Calculated properties

With PBE, we obtain for Rh/Si(2 ML)/GaP(110) a Schottky barrier height for electrons of 1.61 eV, a base-10 logarithm of the density of mid-gap states of 13.60 per eV and cm² and a W<sub>sep</sub> of 2.53 J/m².
Calculations on the Y<sub>3</sub>Si<sub>5</sub> contact to 3 × 10²⁰ cm⁻³ doped Si with La first and 3/3 Sn in atomic plane 1 with PBE yield a Schottky barrier height for electrons of 0.0880 eV, a W<sub>sep</sub> of 2.43 J/m², a depth of E<sub>F</sub> in the slab's own bands of 0.00 eV and a log10 of the p-type specific contact resistivity of -8.55 Ω cm².